First-principles data

r²SCAN run on BaGeWO6 [P-31c, trigonal] finished: nearest-neighbour Ge–O distance = 1.90 Å, nearest-neighbour W–O distance = 1.92 Å, nearest-neighbour Ba–O distance = 2.71 Å
HSE06 run on VFe2Ga [Fm-3m] finished: theoretical band gap = 1.11 eV
r²SCAN run on Sc3ZrC2S2 [P3m1, trigonal] finished: Vzz at the Zr nucleus = 0.21 ×10²¹ V/m², quadrupole asymmetry parameter for zirconium = 0.00, Zr quadrupolar coupling magnitude = 0.904 MHz, highest nuclear quadrupole resonance frequency of zirconium = 0.271 MHz
r2SCAN+rVV10 run on C16H16BrNO4 [Cc, monoclinic] finished: nearest-neighbour H–N distance = 1.02 Å, nearest-neighbour C–H distance = 1.08 Å, nearest-neighbour C–O distance = 1.24 Å, shortest C–C bond length = 1.39 Å, nearest-neighbour C–Br distance = 1.90 Å
r²SCAN run on Hf2InC MAX phase [P63/mmc] finished: R(450 nm) = 49 %, R(550 nm) = 48 %, R(633 nm) = 50 %, R(650 nm) = 50 %
r2SCAN+rVV10 run on C10H8I4N2Pd [P21/c, monoclinic] finished: ⟨q_Bader⟩(N) = -1.29 e, ⟨q_Bader⟩(H) = 0.11 e, ⟨q_Bader⟩(Pd) = 0.48 e, ⟨q_Bader⟩(C) = 0.16 e, ⟨q_Bader⟩(I) = -0.10 e
r²SCAN run on Sc4MgIr2Ga [R-3m, rhombohedral], Ir-193 Moessbauer spectrometry finished: Ir Mössbauer isomer shift with respect to iridium metal = 1.60 mm/s
r²SCAN run on VRh4Pt [Cmmm, orthorhombic] finished: ε2^inter(0.5 eV) = 146, ε2^inter(0.75 eV) = 117, ε2^inter(1 eV) = 87, ε2^inter(1.25 eV) = 89, ε2^inter(1.5 eV) = 72, ε2^inter(2 eV) = 43
r²SCAN run on Cd4Hg2Se4TeS [Cm] finished: ρ_calc = 6.234 g/cm³, average distance from each atom to its closest neighbor = 2.641 Å, a = 16.13 Å, lattice parameter b = 4.376 Å, c-axis length = 10.39 Å, β angle of the conventional unit cell = 105.6 degrees
r²SCAN run on ordered Sn0.5Ge0.5O2 [Pmmm, orthorhombic] finished: lowest optical-branch frequency at the BZ center (negative for an imaginary mode) = 91.60 cm^-1
r²SCAN run on RuPSe [P21/c, monoclinic], (001)-plane biaxial strain: +0.75% finished: lowest optical-branch frequency at the BZ center (negative for an imaginary mode) = 136.7 cm^-1
HSE06 run on cubic diamond (C), Li_i defect (remark: further charges may be stable) finished: ZPL (h⁺ capture at q = 0) = 4.74 eV, reorganisation energy λ for hole capture by a centre of charge 0 = 1.38 eV, mean phonon energy ħω for hole capture at q = 0 = 78 meV, Huang–Rhys factor S (lower bound, hole capture, q = 0) = 17.6, classical energy barrier for hole capture by multiphonon emission at charge 0 = 2.06 eV, vertical emission energy for radiative hole capture by the 0 state = 3.36 eV